First-principles data

Compound & Symmetry & Theory & Result \\
\hline
LuScS2 & P-3m1 & r2SCAN meta-GGA & total magnetic moment 0.00 μB per formula unit \\
Nb$_2$CuZn$_3$ & R$\bar{3}$m & r2SCAN meta-GGA & total spin moment 0.00 μB/formula unit \\